a-Si$_{0.63}$Al$_{0.32}$Ti$_{0.05}$O$_{1.6}$N$_{0.16}$
functional: r2SCAN
remark: a learned potential made the glass
E$_{form}$: -2.760 eV/atom

a-Te$_{54.8}$Sb$_{20}$Ge$_{17}$S$_{8.2}$
functional: r2SCAN+D3
remark: a learned potential made the glass
E$_{form}$: -0.015 eV/atom

a-Si$_{0.36}$Al$_{0.31}$La$_{0.25}$Ta$_{0.08}$O$_{1.32}$N$_{0.29}$
functional: r2SCAN
remark: a learned potential made the glass
E$_{form}$: -2.845 eV/atom

amorphous Si63Sc29Al8 oxynitride with 17% N
functional: r2SCAN
remark: a learned potential made the glass
E$_{form}$: -2.777 eV/atom

amorphous Sb16Ge8Si5Se71
functional: r2SCAN+D3
remark: a learned potential made the glass
E$_{form}$: -0.162 eV/atom

a-SiO$_{2}$-Al$_{2}$O$_{3}$-Ta$_{2}$O$_{5}$ (molar ratio 61.1:27.8:11.1)
functional: r2SCAN
remark: a learned potential made the glass
E$_{form}$: -2.975 eV/atom